Compound, Space group, System, Theory, Result
Sr3Ag4Zn4, Immm, -, r²SCAN, volume-normalised absorption cross-section of a small spherical particle in water over 400–700 nm 27 μm²/μm³; volume-normalised absorption cross-section of a small spherical particle in water over 700–1350 nm 4.1 μm²/μm³
SrScAgTe₃(100), "P2₁/m, #11", 16.2 Å thick layer, HSE, E_surf 0.54 J/m2